Computed values

When Eu-151 Mossbauer data on Cu1 Eu1 S2 Se1 Y1 [Cmcm, #63] is calculated with r²SCAN, the isomer shift against EuF3 (Eu) is -12.7 mm/s, the quadrupole coupling (Eu) is -8.55 mm/s, the field gradient Vzz (Eu) is -6.80 ×10²¹ V/m² and the field gradient's asymmetry (Eu) is 0.69.